formula  space group  method  shear modulus [GPa]  Young's modulus [GPa]  Poisson ratio  density [g/cm³]  hydrostatic bulk modulus [GPa]  universal anisotropy index
AgNbS₃  Cmcm  r2SCAN meta-GGA  36.2  95.5  0.32  5.28  83.7  4.1